MACE-MPA-0 (machine-learned potential) run on Ag2Cs2HfS4 (No. 21) finished: cell volume (18 atoms) = 549.9 Å³
r2SCAN+D3(BJ) run on GaInSe2 (No. 156) finished: cell volume = 215.5 Å³, number of atoms in the cell = 8
r²SCAN run on AlAsGe2In2Li2 (No. 36) finished: cell volume = 685.1 Å³, number of formula units Z = 4
HSE run on BaO12S4Sc2 (No. 2) finished: cell volume (Z = 1) = 289.0 Å³